Calculations on Mg3Pt12Ru (space group P4/mmm) with r2SCAN yield a convex hull distance ΔE_hull of 13 meV atom⁻¹, a crystal binding energy relative to isolated atoms of 5.44 eV/atom, a Fermi-level density of states of 0.80 per eV per atom, an unrenormalized Sommerfeld coefficient γ0 of 29.9 mJ/(mol K²), a theoretical density of 17.24 g/cm³ and a heat of formation with spin-orbit effects included of -0.445 eV/atom. With r2SCAN, we obtain for CrIrO6Tl (space group P312) a convex hull distance ΔE_hull of 104 meV atom⁻¹, a crystal binding energy relative to isolated atoms of 4.53 eV/atom, a Fermi-level density of states of 0.26 per eV per atom, an unrenormalized Sommerfeld coefficient γ0 of 5.58 mJ/(mol K²), a theoretical density of 8.50 g/cm³ and a heat of formation with spin-orbit effects included of -1.219 eV/atom. Calculations on Al4Sn2Sr3 (space group P-62m) with r2SCAN yield a convex hull distance ΔE_hull of 104 meV atom⁻¹, a crystal binding energy relative to isolated atoms of 3.31 eV/atom, a Fermi-level density of states of 0.38 per eV per atom, an unrenormalized Sommerfeld coefficient γ0 of 8.10 mJ/(mol K²), a theoretical density of 4.22 g/cm³ and a heat of formation with spin-orbit effects included of -0.395 eV/atom. With r2SCAN, we obtain for LaPd4Si4Y (space group P4/mmm) a convex hull distance ΔE_hull of 3 meV atom⁻¹, a crystal binding energy relative to isolated atoms of 5.28 eV/atom, a Fermi-level density of states of 0.46 per eV per atom, an unrenormalized Sommerfeld coefficient γ0 of 10.8 mJ/(mol K²) and a theoretical density of 7.21 g/cm³. With r2SCAN, we obtain for GeLa2Ni4P3 (space group P-4m2) a convex hull distance ΔE_hull of 31 meV atom⁻¹, a crystal binding energy relative to isolated atoms of 5.03 eV/atom, a Fermi-level density of states of 0.52 per eV per atom, an unrenormalized Sommerfeld coefficient γ0 of 12.2 mJ/(mol K²) and a theoretical density of 7.16 g/cm³. Calculations on Pd2Zn5 (space group P4/mbm) with r2SCAN yield a convex hull distance ΔE_hull of 82 meV atom⁻¹, a crystal binding energy relative to isolated atoms of 2.55 eV/atom, a Fermi-level density of states of 0.36 per eV per atom, an unrenormalized Sommerfeld coefficient γ0 of 5.95 mJ/(mol K²) and a theoretical density of 8.58 g/cm³. With r2SCAN, we obtain for Hf2N3Zr2 (space group C2/m) a convex hull distance ΔE_hull of 31 meV atom⁻¹, a crystal binding energy relative to isolated atoms of 7.18 eV/atom, a Fermi-level density of states of 0.35 per eV per atom, an unrenormalized Sommerfeld coefficient γ0 of 5.74 mJ/(mol K²), a theoretical density of 10.19 g/cm³ and a heat of formation with spin-orbit effects included of -1.684 eV/atom. When Fe2Ta (P63/mmc) is measured, the formation enthalpy is -57.8 kJ/mol. Calculations on Fe2Ta (space group P63/mmc) with r2SCAN yield a convex hull distance ΔE_hull of 0.0 meV atom⁻¹, a crystal binding energy relative to isolated atoms of 5.85 eV/atom, a Fermi-level density of states of 0.84 per eV per atom, an unrenormalized Sommerfeld coefficient γ0 of 5.97 mJ/(mol K²), a theoretical density of 12 g/cm³ and a heat of formation with spin-orbit effects included of -0.088 eV/atom. Calculations on HfMnRh6 (space group P4/mmm) with r2SCAN yield a convex hull distance ΔE_hull of 19 meV atom⁻¹, a crystal binding energy relative to isolated atoms of 5.76 eV/atom, a Fermi-level density of states of 0.88 per eV per atom, an unrenormalized Sommerfeld coefficient γ0 of 16.56 mJ/(mol K²), a theoretical density of 12.24 g/cm³ and a heat of formation with spin-orbit effects included of -0.483 eV/atom. Calculations on AtCuO6Sr2 (space group C2/m) with r2SCAN yield a convex hull distance ΔE_hull of 11 meV atom⁻¹, a Fermi-level density of states of 0.14 per eV per atom, an unrenormalized Sommerfeld coefficient γ0 of 3.3 mJ/(mol K²), a theoretical density of 6.76 g/cm³ and a heat of formation with spin-orbit effects included of -1.567 eV/atom. Calculations on Cu4FePt7 (space group C2/m) with r2SCAN yield a convex hull distance ΔE_hull of 45 meV atom⁻¹, a crystal binding energy relative to isolated atoms of 5.18 eV/atom, a Fermi-level density of states of 0.53 per eV per atom, an unrenormalized Sommerfeld coefficient γ0 of 14.9 mJ/(mol K²), a theoretical density of 16.62 g/cm³ and a heat of formation with spin-orbit effects included of -0.164 eV/atom. Calculations on K2U2HfSe6 (space group C2/m) with r2SCAN+rVV10 yield a convex hull distance ΔE_hull of 20 meV atom⁻¹, a crystal binding energy relative to isolated atoms of 4.93 eV/atom, a Fermi-level density of states of 0.05 per eV per atom, an unrenormalized Sommerfeld coefficient γ0 of 1.2 mJ/(mol K²), a theoretical density of 5.94 g/cm³ and a heat of formation with spin-orbit effects included of -1.574 eV/atom. Calculations on MnPd14Pt (space group Amm2) with r2SCAN yield a convex hull distance ΔE_hull of 15 meV atom⁻¹, a crystal binding energy relative to isolated atoms of 4.24 eV/atom, a Fermi-level density of states of 1.14 per eV per atom, an unrenormalized Sommerfeld coefficient γ0 of 42.9 mJ/(mol K²), a theoretical density of 12.05 g/cm³ and a heat of formation with spin-orbit effects included of -0.095 eV/atom. Calculations on RhPt3Zn (space group Cmcm) with r2SCAN yield a convex hull distance ΔE_hull of 26 meV atom⁻¹, a crystal binding energy relative to isolated atoms of 5.06 eV/atom, a Fermi-level density of states of 0.84 per eV per atom, an unrenormalized Sommerfeld coefficient γ0 of 9.95 mJ/(mol K²), a theoretical density of 17.17 g/cm³ and a heat of formation with spin-orbit effects included of -0.254 eV/atom. Calculations on AgLa2MnSe5 (space group Cmcm) with r2SCAN yield a convex hull distance ΔE_hull of 75 meV atom⁻¹, a crystal binding energy relative to isolated atoms of 4.45 eV/atom, a Fermi-level density of states of 0.27 per eV per atom, an unrenormalized Sommerfeld coefficient γ0 of 5.85 mJ/(mol K²) and a theoretical density of 6.34 g/cm³. Calculations on InSrY (space group P4/nmm) with r2SCAN yield a convex hull distance ΔE_hull of 47 meV atom⁻¹, a crystal binding energy relative to isolated atoms of 3.21 eV/atom, a Fermi-level density of states of 0.46 per eV per atom, an unrenormalized Sommerfeld coefficient γ0 of 3.24 mJ/(mol K²) and a theoretical density of 4.47 g/cm³. With r2SCAN, we obtain for Ir5VZr6 (space group Cmmm) a convex hull distance ΔE_hull of 105 meV atom⁻¹, a crystal binding energy relative to isolated atoms of 6.96 eV/atom, a Fermi-level density of states of 0.60 per eV per atom, an unrenormalized Sommerfeld coefficient γ0 of 17.0 mJ/(mol K²), a theoretical density of 12.16 g/cm³ and a heat of formation with spin-orbit effects included of -0.754 eV/atom. With r2SCAN, we obtain for CaLaSi2Zn2 (space group P-3m1) a convex hull distance ΔE_hull of 0.0 meV atom⁻¹, a crystal binding energy relative to isolated atoms of 3.68 eV/atom, a Fermi-level density of states of 0.41 per eV per atom, an unrenormalized Sommerfeld coefficient γ0 of 5.76 mJ/(mol K²) and a theoretical density of 4.64 g/cm³. With r2SCAN, we obtain for CaSn2Y (space group Pmc21) a convex hull distance ΔE_hull of 59 meV atom⁻¹, a crystal binding energy relative to isolated atoms of 3.92 eV/atom, a Fermi-level density of states of 0.64 per eV per atom, an unrenormalized Sommerfeld coefficient γ0 of 6.04 mJ/(mol K²), a theoretical density of 5.31 g/cm³ and a heat of formation with spin-orbit effects included of -0.744 eV/atom. With r2SCAN, we obtain for CaNaNi (space group P-3m1) a convex hull distance ΔE_hull of 6 meV atom⁻¹, a crystal binding energy relative to isolated atoms of 2.67 eV/atom, a Fermi-level density of states of 0.51 per eV per atom, an unrenormalized Sommerfeld coefficient γ0 of 3.63 mJ/(mol K²) and a theoretical density of 2.26 g/cm³. Calculations on V3FeGa2 (space group Cmmm) with r2SCAN yield a convex hull distance ΔE_hull of 59 meV atom⁻¹, a crystal binding energy relative to isolated atoms of 4.26 eV/atom, a Fermi-level density of states of 0.43 per eV per atom, an unrenormalized Sommerfeld coefficient γ0 of 6.00 mJ/(mol K²) and a theoretical density of 7.04 g/cm³. Calculations on Y2IrAuAl4 (space group Amm2) with r2SCAN yield a convex hull distance ΔE_hull of 50 meV atom⁻¹, a crystal binding energy relative to isolated atoms of 4.99 eV/atom, a Fermi-level density of states of 0.35 per eV per atom, an unrenormalized Sommerfeld coefficient γ0 of 6.56 mJ/(mol K²), a theoretical density of 7.29 g/cm³ and a heat of formation with spin-orbit effects included of -0.861 eV/atom. Calculations on YSc3P3 (space group P213) with r2SCAN yield a convex hull distance ΔE_hull of 112 meV atom⁻¹, a crystal binding energy relative to isolated atoms of 5.21 eV/atom, a Fermi-level density of states of 0.93 per eV per atom, an unrenormalized Sommerfeld coefficient γ0 of 15.33 mJ/(mol K²) and a theoretical density of 3.97 g/cm³. With r2SCAN+U, we obtain for CrGaGeO6 (space group P42nm) a convex hull distance ΔE_hull of 91 meV atom⁻¹, a Fermi-level density of states of 0.05 per eV per atom, an unrenormalized Sommerfeld coefficient γ0 of 1.08 mJ/(mol K²) and a theoretical density of 5.64 g/cm³. Calculations on In3SnSr2Zn4 (space group P-4m2) with r2SCAN yield a convex hull distance ΔE_hull of 56 meV atom⁻¹, a crystal binding energy relative to isolated atoms of 2.36 eV/atom, a Fermi-level density of states of 0.34 per eV per atom, an unrenormalized Sommerfeld coefficient γ0 of 8.1 mJ/(mol K²), a theoretical density of 6.22 g/cm³ and a heat of formation with spin-orbit effects included of -0.367 eV/atom. Calculations on BiCaSc (space group I4/mmm) with r2SCAN+rVV10 yield a convex hull distance ΔE_hull of 0.0 meV atom⁻¹, a crystal binding energy relative to isolated atoms of 3.83 eV/atom, a Fermi-level density of states of 0.46 per eV per atom, an unrenormalized Sommerfeld coefficient γ0 of 3.27 mJ/(mol K²), a theoretical density of 5.69 g/cm³ and a heat of formation with spin-orbit effects included of -0.809 eV/atom. With r2SCAN, we obtain for FeHf6Zr2 (space group P-62m) a convex hull distance ΔE_hull of 102 meV atom⁻¹, a crystal binding energy relative to isolated atoms of 5.98 eV/atom, a Fermi-level density of states of 1.14 per eV per atom, an unrenormalized Sommerfeld coefficient γ0 of 24.30 mJ/(mol K²), a theoretical density of 11.35 g/cm³ and a heat of formation with spin-orbit effects included of 0.045 eV/atom. With r2SCAN, we obtain for Co3CrIr12 (space group P4/mmm) a convex hull distance ΔE_hull of 40 meV atom⁻¹, a crystal binding energy relative to isolated atoms of 6.48 eV/atom, a Fermi-level density of states of 0.90 per eV per atom, an unrenormalized Sommerfeld coefficient γ0 of 34.1 mJ/(mol K²), a theoretical density of 19.36 g/cm³ and a heat of formation with spin-orbit effects included of -0.037 eV/atom. Calculations on La2NNi (space group Cmcm) with r2SCAN yield a convex hull distance ΔE_hull of 9 meV atom⁻¹, a crystal binding energy relative to isolated atoms of 5.21 eV/atom, a Fermi-level density of states of 0.50 per eV per atom, an unrenormalized Sommerfeld coefficient γ0 of 4.72 mJ/(mol K²) and a theoretical density of 7.11 g/cm³. With r2SCAN, we obtain for BaGa5 (space group P6/mmm) a convex hull distance ΔE_hull of 138 meV atom⁻¹, a crystal binding energy relative to isolated atoms of 2.99 eV/atom, a Fermi-level density of states of 0.51 per eV per atom, an unrenormalized Sommerfeld coefficient γ0 of 7.26 mJ/(mol K²) and a theoretical density of 5.97 g/cm³. Calculations on Ti2FeRh (space group P4/mmm) with r2SCAN yield a convex hull distance ΔE_hull of 37 meV atom⁻¹, a crystal binding energy relative to isolated atoms of 5.39 eV/atom, a Fermi-level density of states of 0.65 per eV per atom, an unrenormalized Sommerfeld coefficient γ0 of 6.16 mJ/(mol K²) and a theoretical density of 7.47 g/cm³. Calculations on O12Pt3PuRb2 (space group R-3m) with r2SCAN yield a convex hull distance ΔE_hull of 61 meV atom⁻¹, a crystal binding energy relative to isolated atoms of 4.33 eV/atom, a Fermi-level density of states of 0.09 per eV per atom, an unrenormalized Sommerfeld coefficient γ0 of 3.6 mJ/(mol K²), a theoretical density of 7.32 g/cm³ and a heat of formation with spin-orbit effects included of -1.280 eV/atom.